Ge2 La2 Se1 (R-3m, No. 166) (under +1.5% shear between [0001] and [11-20]) was studied in PET-OMat-S (machine-learned potential) (remark: without LO-TO splitting), where its ω_max(Γ) equals 201 cm-1.